Calculated properties

According to PBE, P substituting for Si in SiC in R3m (under -1% of biaxial strain in the (111) plane, 1 in 16) (remark: doubtful) has a net spin moment of the cell of 0.111 μB and a largest spin moment on one atom of 0.006 μB. According to LDA, O$_\text{N}$ (next to 4 Al) in GaAlN$_{2}$ in P3m1 (O doping level: 25%) (remark: doubtful) has a net spin moment of the cell of 0.293 μB and a largest spin moment on one atom of 0.045 μB.